LiAgScInO4 [P21/m], Cd on In's site by the study of a defect (r2SCAN, against HSE06's band edges) => mid-gap defect formation energy in the most favourable chemical-potential limit 0.19 eV